First-principles data

Formula	Symmetry	Case	measured	Theory	Remark	Result
CuBrI	Cmc21	at 4 GPa	-	rev-vdW-DF2	-	volume 23.3 Å³/atom
LiNbO3-type ZnGeO3	-	zirconium at the zinc position, 1 in 8	-	r2SCAN	-	lattice constant a 5.053 Å; lattice constant c 14.36 Å; mean distance from the doped site to its 3 nearest neighbours 2.038 Å; change in volume per atom 11.63 %
NiTiAs2	Pnma	-	-	r2SCAN	-	mean Bader charge (Ti) 1.42 e; mean Bader charge (Ni) 0.01 e; mean Bader charge (As) -0.71 e
rocksalt EuS	-	on the r2SCAN+rVV10 structure	band gap = 1.65 eV (rocksalt, 298 K)	HSE06	-	calculated band gap 0.32 eV
Al7YN8	Cm	nitrogen antisite on the aluminum site, site 4b at 0.25 0.26 0.51, in the growth that favours it most	-	r²SCAN with HSE06 band edges	further charges may be stable	formation energy with Fermi level in mid gap 6.70 eV
Sn3HfS7Se	R3m	-	-	optB88-vdW	-	calculated smallest direct gap 0.683 eV
Cr2SrF6	C2/m	-	-	r²SCAN+SOC	-	magnetic anisotropy constant 0.98 MJ/m³; magnetic anisotropy energy 0.42 meV per magnetic atom
Al2GaHf	Fmmm	-	-	HSE06	-	density of states within about 0.4 eV of the Fermi level 0.241 states/eV per atom
ZrNa2Ge2O7	P-1	-	-	r2SCAN	-	energy above hull 0.0 meV/atom; cohesive energy 5.34 eV/atom; density 4.06 g/cm³
junction between GaSb and In0.5Al0.0625Ga0.4375Sb, strained to GaSb (001)	-	-	-	HSE06+SOC	-	electron barrier from the first layer into the second -0.065 eV; hole barrier from the first layer into the second -0.128 eV; calculated first layer's gap 0.589 eV; calculated second layer's gap 0.396 eV
Zn2Ag4Y3	Amm2	-	-	r2SCAN	-	shear modulus 21.6 GPa; Young's modulus 59.4 GPa; Poisson ratio 0.38; density 7.22 g/cm³; hydrostatic bulk modulus 79.3 GPa; universal anisotropy index 1.5
Zn2Pb2S3Se	R-3m	-	-	r2SCAN	-	formation energy -0.58 eV/atom
PdRh2CoLa8	P2/m	-	-	r2SCAN	-	volume 32.1 Å³/atom
HfZrGa2	Amm2	-	-	r2SCAN	-	interband ε2 (3 eV) 13; interband ε2 (5 eV) 10
NbLu2NaO6	R3	R3 order with 100% unlike pairs	-	PBEsol	-	volume 13.1 Å³/atom
B2 IrSc	-	-	-	r²SCAN+SOC	The undoped crystal's own electrons and holes change the coefficient by 10 μV/K or more up to 10²⁰ per cm³ at 300 K, up to 10²¹ at 600 K and up to 10²¹ at 900 K, and the second set's often at heavier doping and lower temperature too. Those values, of which some even have their sign reversed, hang on the overlap, and on giving electrons and holes the same relaxation time. HSE06 gives these bands no gap	undoped Seebeck coefficient with scattering by density of states (300 K) 30 μV/K; undoped Seebeck coefficient with scattering by density of states (600 K) 51 μV/K; undoped Seebeck coefficient with scattering by density of states (900 K) 58 μV/K
Ti4AuN3	P63/mmc	-	-	r2SCAN	-	shear modulus 115 GPa; Young's modulus 296 GPa; Poisson ratio 0.29; density 7.85 g/cm³; hydrostatic bulk modulus 230 GPa; universal anisotropy index 0.20
Zn4Au2Y3	C2/m	-	-	r2SCAN	-	nearest neighbours (Zn–Zn) 2.50 Å; nearest neighbours (Au–Zn) 2.61 Å; nearest neighbours (Y–Au) 3.08 Å
Zn3Pb2S3Se2	R3m	-	-	r2SCAN	-	volume 25.9 Å³/atom
Ag2Cu	I4/mmm	-	-	r2SCAN	-	resistivity times mean free path along worst axis 9.79 ×10⁻¹⁶ Ω m²
C10H8CdClN3S	P-1	-	-	r²SCAN+rVV10	-	field gradient Vzz (Cd) -5.88 ×10²¹ V/m²; field gradient's asymmetry (Cd) 0.84; field gradient Vzz (S) 21.2 ×10²¹ V/m²; field gradient's asymmetry (S) 0.21; quadrupole coupling size (S) 35.5 MHz; highest NQR line (S) 17.9 MHz
PtRh2Ni6	C2/m	-	-	r2SCAN	-	states at the Fermi level per eV per atom of its element (Ni 3d) 1.13; states at the Fermi level per eV per atom of its element (Rh 4d) 0.86; states at the Fermi level per eV per atom of its element (Pt 5d) 0.70
C2H3N	Cmc21	-	-	r²SCAN+rVV10	-	energy above hull 229 meV/atom; cohesive energy 4.55 eV/atom; density 1.21 g/cm³
CuPdSb4	P21/c	-	-	r2SCAN	-	volume 22.8 Å³/atom